DFT results

MnBeTlS3 (space group No. 63) by r²SCAN → mean Bader basin volume (Tl) 29.1 Å³, mean Bader basin volume (Be) 2.0 Å³, mean Bader basin volume (Mn) 10.1 Å³, mean Bader basin volume (S) 27.2 Å³
InZnPtZr, (110)-oriented slab, thickness ~9 Å, Cd replacing the outermost In atoms by HSE → computed band gap 0.00 eV
Pt2Hf (space group No. 63) by r²SCAN → elastic constant (C11) 318 GPa, elastic constant (C12) 197 GPa, elastic constant (C13) 154 GPa, elastic constant (C22) 244 GPa, elastic constant (C23) 162 GPa, elastic constant (C33) 378 GPa
Pd4LaGe (space group No. 65) by r²SCAN → mean Bader charge (La) 1.66 e, mean Bader charge (Pd) -0.44 e, mean Bader charge (Ge) 0.11 e
AlAsS4 (space group No. 82) by r2SCAN+rVV10 → mean electron effective mass 0.70 electron masses
Zn4Mg2Ba3 (space group No. 12) by r²SCAN → elastic constant (C44) 16.0 GPa, elastic constant (C55) 7.2 GPa, elastic constant (C66) 5.8 GPa, elastic constant (C15) -5.0 GPa, elastic constant (C25) 2.4 GPa, elastic constant (C35) 2.5 GPa
Pt3PdNi6 (space group No. 11) by r²SCAN → field gradient Vzz (Pd) -1.90 ×10²¹ V/m², field gradient's asymmetry (Pd) 0.40, quadrupole coupling size (Pd) 30.3 MHz, highest NQR line (Pd) 8.82 MHz
MoVH4 (space group No. 123) by r²SCAN → largest atomic moment 1.32 μB, magnetisation 0.00 T, size of the spin polarisation at Fermi level 0.00 %, lead of parallel spins over the best other order -103 meV per magnetic atom
FeSb2O4 (space group P42/mbc) by r2SCAN+U → mean electron effective mass 1.20 electron masses
CoCrN2 (space group I-42d) by r²SCAN → absorption of a small sphere in water (400 to 700 nm) 15 μm²/μm³, absorption of a small sphere in water (700 to 1350 nm) 5.0 μm²/μm³
Fe2SrBaO6 (space group No. 123) by r2SCAN+U → log moment slope with log volume 0.26, hydrostatic bulk modulus 157 GPa
In2W3O12 (space group Pbcn) by r²SCAN → distance to the next valence band 0.00 eV